formula  space group  functional  remark  hole mass (harmonic mean over directions) [m_e]
RbPN₂  Fd3̄m  PBEsol  doubtful  0.701